Calculated properties

HSE06 predicts that Cu₂ZrSe₃ (C2/m) (temperature: 300) has a lattice thermal conductivity along c at 300 K by the Boltzmann equation in HSE06 of 0.76 W/(m K).

HSE06 gives Ca₃WO₆ (Pc) (temperature: 300) a lattice thermal conductivity along c at 300 K by the Boltzmann equation in HSE06 of 2.19 W/(m K).

HSE06 predicts that ordered Mg₀.₂₅Zn₀.₇₅O (Pmn2₁) (temperature: 300) has a lattice thermal conductivity along c at 300 K by the Boltzmann equation in HSE06 of 34.35 W/(m K).

HSE06 gives ZnAl₄As₄S (R3m) (temperature: 300) a lattice thermal conductivity along c at 300 K by the Boltzmann equation in HSE06 of 17.86 W/(m K).

HSE06 predicts that Ba₂Zr₇O₁₆ (R3̄) (temperature: 300) has a lattice thermal conductivity along c at 300 K by the Boltzmann equation in HSE06 of 5.69 W/(m K).